| compound | space group | case | method | remark | result |
|---|---|---|---|---|---|
| AgIN | P21/c | - | r²SCAN+rVV10 | - | electric field gradient V_zz at Ag 6.57 ×10²¹ V/m²; Ag quadrupolar asymmetry parameter η_Q 0.91; electric field gradient V_zz at N -11.4 ×10²¹ V/m²; N quadrupolar asymmetry parameter η_Q 0.01; magnitude of C_Q(N) 5.66 MHz; highest zero-field quadrupole resonance frequency of the N nuclei 4.25 MHz |
| PbBOF3 | P21/c | - | r²SCAN+rVV10 | - | volume 11.7 Å³ per atom |
| B1 NdP | - | - | r2SCAN | - | unscreened Drude plasma energy 1.78 eV; energy of the lowest plasmon mode 10.72 eV; α_s (opaque sample) 64 %; light transmittance τ_v of a 10 nm layer 45 %; mean imaginary part of the interband dielectric function from 800 to 2500 nm 11 |
| F6MnSr | P312 | - | vdW-DF-cx | - | magnetization M 0.38 μB per atom |
| Al2Ca3Ge3O12 garnet | - | - | r2SCAN | without LO-TO splitting | maximum zone-center phonon frequency (no LO-TO splitting) 845 cm-1 |
| C3H9Li2NO7S | P-1 | valence-band holes | r²SCAN + SOC | The holes are so heavy that they may hop rather than move in bands, which the calculation assumes | thermoelectric power (TEP) at 300 K with doping of 1e+18 per cubic centimetre 772 μV/K; thermoelectric power (TEP) at 300 K with doping of 1e+19 per cubic centimetre 574 μV/K; thermoelectric power (TEP) at 300 K with doping of 1e+20 per cubic centimetre 376 μV/K; thermoelectric power (TEP) at 300 K with doping of 1e+21 per cubic centimetre 177 μV/K |
| Ta2NbW3Mo6 | Immm | - | r2SCAN | - | volume 16.2 Å³ per atom |
| P63/mmc AuSn(10-10) on top of C2/m tantalum diarsenide (20-1) | - | - | r²SCAN+rVV10 | - | work of separation 1.41 J/m^2; minimum atom–atom distance between film and substrate 2.60 angstrom; work function of AuSn minus that of TaAs2 -0.820 eV |
| CaMnSb2 | P4/nmm | - | r²SCAN+rVV10 | - | magnitude of C_Q(Mn) 10.5 MHz; highest zero-field quadrupole resonance frequency of the Mn nuclei 3.14 MHz |
| CaN4NaTa2 | R-3m | (01-15) face | PBEsol | - | specific surface energy 1.19 J/m^2 |
| AsBrCd2 | I-42d | - | r²SCAN + SOC | - | valence-band spin-splitting energy 24 meV; conduction-electron spin splitting 0.00 meV; conduction-band spin-splitting constant α 0.05 eV Å |
| BrH3Si | Cmc21 | - | MACE-MPA-0+D3(BJ) (machine-learned potential) | - | softest optical mode frequency at q = 0 (negative if unstable) 58.53 cm-1 |